First-principles data

Calculations on CuInGaO4 (R3m) with HSE06 hybrid DFT yield a magnetic moment per formula unit of 1.00 μB. With r2SCAN+rVV10, we obtain for tetragonal SnSi3S8 (P-4) a net moment per formula unit of 0.00 μB. With HSE06 hybrid DFT, we obtain for monoclinic CsAs3O8 (C2/c) a total magnetic moment of 0.00 μB/formula unit. Calculations on monoclinic Ti3Fe5P4 (Pm) with GGA-PBE yield a magnetic moment of 0.00 μB per formula unit. With r2SCAN meta-GGA, we obtain for cubic Cd4Be3Si3O12Se (P-43n) a net moment of 0.00 μB/formula unit. With GGA-PBEsol, we obtain for tetragonal MnSb2 (I4/mcm) (remark: other calculations of this phase find no net moment) a net moment per formula unit of 2.60 μB. With r2SCAN+rVV10, we obtain for orthorhombic (NH4)2B4O7·H2O (Fdd2) a magnetic moment of 0.00 μB/formula unit. Calculations on tetragonal V2Pd9Al (P4/mmm) with r2SCAN meta-GGA yield a magnetic moment per formula unit of 0.00 μB. With r2SCAN meta-GGA, we obtain for trigonal ScBe2Si2 (P-3m1) a total magnetic moment of 0.00 μB per formula unit. With r2SCAN meta-GGA, we obtain for trigonal Cs2PbF6 (P-3m1) a total magnetic moment of 0.00 μB per formula unit. With r2SCAN+U, we obtain for Li3UF6 (Cmcm) (remark: the magnetic order is undecided) a net moment per formula unit of 3.0 μB. With r2SCAN meta-GGA, we obtain for Mn2FeB2 (P4/mbm) a total magnetic moment per formula unit of 6.53 μB. With r2SCAN meta-GGA, we obtain for cubic Sr3SnS4 (I-43m) a total magnetic moment per formula unit of 0.00 μB. With GGA-PBEsol, we obtain for tetragonal Fe4Al3 (I4/mmm) (remark: other calculations of this phase find no net moment) a total magnetic moment per formula unit of 7.50 μB. Calculations on tetragonal Co2O(PO4) (I41/amd) with r2SCAN meta-GGA yield a net magnetic moment of 0.00 μB/formula unit. With r2SCAN+rVV10, we obtain for antiperovskite La3SnC a magnetic moment of 0.00 μB/formula unit. With GGA-PBEsol, we obtain for Mg2CuO3 (P-3m1) (remark: another spin order may be lower) a net magnetic moment of 1.00 μB/formula unit. With DFT-LDA, we obtain for cubic Ag2CoAl (Fm-3m) (remark: another spin order may be lower) a total spin moment of 0.50 μB/formula unit. Calculations on orthorhombic Rh2TiSi (Pnma) with GGA-PBE yield a net magnetic moment of 0.00 μB/formula unit. With DFT-LDA, we obtain for monoclinic ZnFe2Se4 (C2/m) (remark: another spin order may be lower) a magnetic moment of 2.34 μB per formula unit. With r2SCANh, we obtain for orthorhombic Na3GaGeO5 (Pna21) a total magnetic moment of 0.00 μB/formula unit. Calculations on orthorhombic Cr5Al6 (Immm) with r2SCAN-L (remark: not the ground state) yield a total magnetic moment of 13.01 μB per formula unit. With GGA-PBEsol, we obtain for orthorhombic Mn2Al5Ga (Cmmm) (remark: another spin order may be lower) a total magnetic moment of 3.54 μB per formula unit. With HSE06 hybrid DFT, we obtain for ε-GaSe a total spin moment per formula unit of 0.00 μB. Calculations on monoclinic NaBiSn2Te4 (C2/m) with r2SCAN meta-GGA yield a total magnetic moment of 0.00 μB per formula unit. With r2SCAN+U, we obtain for FeSn2SbO8 (Immm) a net moment per formula unit of 0.00 μB. Calculations on monoclinic GeW2O7 (P2/c) with r2SCAN+U+rVV10 yield a net magnetic moment of 0.00 μB/formula unit. Calculations on monoclinic Mn2PdPtTe8 (C2/m) with HSE06 hybrid DFT (remark: another spin order may be lower) yield a net magnetisation of 6.54 μB per formula unit. Calculations on tetragonal CoNi11O16 (P-4m2) with r2SCAN meta-GGA (remark: another spin order may be lower) yield a total magnetic moment per formula unit of 1.01 μB. Calculations on NaGdF4 (P1) with r2SCAN meta-GGA (remark: the magnetic order is undecided) yield a magnetic moment per formula unit of 7.00 μB. Calculations on K3CePu2O9 (Cm) with r2SCAN meta-GGA yield a magnetic moment of 5.00 μB per formula unit. With r2SCAN meta-GGA, we obtain for orthorhombic VMn2Co3As3 (Pmmn) a net magnetisation of 0.00 μB per formula unit.